Computed values

CoSe (P-3m1, no. 164), double counting: fixed, kelvin: 600 by PBEsol+DMFT at 600 K with a fixed double counting → magnetic-ion contribution to the states at the poorer edge of the DMFT gap (0 if there is no gap or a wide band sets it) 0.0 %
LiNiRuGe (P4_2/mmc, no. 131) by r2SCAN, from the Fermi surface → average plasma frequency 5.07 eV
ordered Ga0.875Al0.125As (Pm, no. 6), point defect Ge(As) (site 1 of 6), 1 in 16 by DFT (LDA) (remark: doubtful: it includes the strain energy of another functional's geometry) → energy of substitution 1.15 eV
Pt4SiH2 (P4/mmm) by DFT (r2SCAN) → enthalpy of formation -0.32 eV/atom